| crystal | symmetry | case | method | calculated energy band gap [eV] | experiment |
|---|---|---|---|---|---|
| MgHfO$_3$ | R$\bar{3}$, no. 148 | - | PBE0 | 7.53 | - |
| D019 Ti$_3$Al (10$\bar{1}$0) surface | - | 19.7-Å-thick slab | DFT (r2SCAN) | 0.00 | bulk Ti3Al (P63/mmc): band gap = 0 eV (metallic, no gap) |
| Rh$_2$AuIn | P4/mmm, no. 123 | - | hybrid DFT (HSE06) | 0.00 | - |
| KNa2P | Fm-3m | - | hybrid DFT (HSE06) | 1.68 | - |
| HgZnGe$_2$O$_6$ | C2/c, no. 15 | - | hybrid DFT (HSE06) | 3.11 | - |
| Zr$_2$NbCN | C2, no. 5 | - | hybrid DFT (HSE06) | 0.00 | - |
| NaLiCoBr$_4$ | I$\bar{4}$, no. 82 | - | hybrid DFT (HSE06) | 4.09 | - |
| Ca2Fe2N3 | C2/m | -2.4% uniaxial strain along [010], other dimensions held | DFT (PBEsol) | 0.00 | - |